DFT results

According to DFT-PBEsol, double perovskite Sr2CuIrO6 has a conventional cell volume (20 atoms) of 241.8 Å³. According to DFT-HSE06, InLa2 [Cmcm] has a conventional cell volume of 406.2 Å³ and a number of atoms in the cell of 12. At the DFT (LDA) level, Rb2InBiBr6 [Fm-3m] shows a conventional cell volume of 1487 Å³ and a number of atoms in the cell of 40. According to PET-OMat-S (machine-learned potential), TiRu5Al4 [P4/mmm] has a conventional cell volume of 137.9 Å³ and a number of formula units Z of 1. According to r2SCAN+rVV10, Rb6Zn4Sn5S17 [I-4m2] has a conventional cell volume of 1886 Å³, a number of atoms in the cell of 64 and a volume per atom of 29.47 Å³. According to DFT-PBEsol, CsAgZnTe2 [I-4m2] has a conventional cell volume of 304.5 Å³ and a number of formula units Z of 2. At the DFT-r2SCAN level, MnNi2ZnN [P4/mmm] shows a conventional cell volume (Z = 1) of 54.80 Å³. At the DFT-PBEsol level, Sc3TcOs4 [Im-3m] shows a conventional cell volume (Z = 2) of 246.4 Å³ and a volume per atom of 15.40 Å³. According to revPBE, LaAuAl3 [I4mm] has a conventional cell volume (Z = 2) of 214.6 Å³. According to r2SCAN+rVV10, HgBr2 [Cmc21] has a conventional cell volume (12 atoms) of 378.1 Å³ and a volume per atom of 31.51 Å³. At the DFT-r2SCAN level, La2PdCuGe2 [P-6m2] shows a conventional cell volume of 136.1 Å³ and a number of atoms in the cell of 6. According to r2SCAN+rVV10, MoRuNi2 [I-4m2] has a conventional cell volume of 99.16 Å³, a number of atoms in the cell of 8 and a volume per atom of 12.39 Å³.